Simulation summary

* Ba2 Mn2 O5 (space group No. 5): r2SCAN meta-GGA unit cell volume 774.9 Å³, number of formula units Z 6